DFT results

DFT (PBEsol) run on TaMoCN (space group R-3m) finished: cell volume V (hexagonal axes) = 253.4 Å³, number of formula units Z = 6, volume per atom = 10.56 Å³
r2SCAN meta-GGA run on Ba₂FeF₆ (space group I4/mmm, #139) finished: cell volume V (18 atoms) = 275.0 Å³, volume per atom = 15.28 Å³
r2SCAN meta-GGA run on LiSiB (space group Pnma, #62) finished: cell volume V = 127.2 Å³, number of atoms in the cell = 12
optB86b-vdW run on AuCu3 (space group I4/mmm) finished: cell volume V (Z = 2) = 105.7 Å³, volume per atom = 13.22 Å³
DFT (PBEsol) run on B2 CoAl (space group Pm-3m) finished: cell volume V (Z = 1) = 22.68 Å³
PBE+U run on Fe11CuO16 (space group C2) finished: cell volume V (56 atoms) = 630.6 Å³
DFT (PBE) run on Fe₅W₃ (space group Im-3m, #229) finished: cell volume V = 210.0 Å³, number of formula units Z = 2
r2SCAN meta-GGA run on ScNbO₄ (space group Cmcm, #63) finished: cell volume V (Z = 4) = 286.3 Å³